First-principles data

Ca₂MnPd₄Ge₃ in P-4m2 by DFT (r2SCAN) → convex hull distance ΔE_hull 50 meV per atom, cohesive energy per atom 4.23 eV atom⁻¹, electronic density of states at the Fermi level N(EF) 0.48 per eV per atom, γ_band 11.4 mJ/(mol K²), theoretical density 6.90 g/cc
Hf₃Fe₂Si₃ in Cmcm by DFT (r2SCAN) → convex hull distance ΔE_hull 26 meV per atom, cohesive energy per atom 6.00 eV atom⁻¹, electronic density of states at the Fermi level N(EF) 0.42 per eV per atom, γ_band 8.00 mJ/(mol K²), theoretical density 9.86 g/cc, spin-orbit-corrected formation energy per atom -0.703 eV atom⁻¹